[DFT-PBE] Sr2H3NSe6 (P-62m): unit-cell volume (Z = 1) = 269.2 Å³, volume per atom = 22.43 Å³
[DFT-PBEsol] Zn3In2O6 (R3m): volume of the conventional unit cell (hexagonal axes, 33 atoms) = 419.2 Å³